Calculated properties

trigonal Bi4SiTe7 [P-3m1, trigonal], vacant Te site, Wyck. 2c, x/a = 0, y/b = 0, z/c = 0.22
functional: r2SCAN+rVV10 with HSE06 band edges
remark: further charges may be stable; By its imaginary polar vibration the perfect crystal would distort at 0 K, and these numbers are for the undistorted form
charge-state transition level (2+/0) referenced to the VBM: 0.43 eV
charge-state transition level (2+/0) under the CBM: 0.49 eV
charge-state transition level (0/2−) referenced to the VBM: 0.58 eV
charge-state transition level (0/2−) under the CBM: 0.34 eV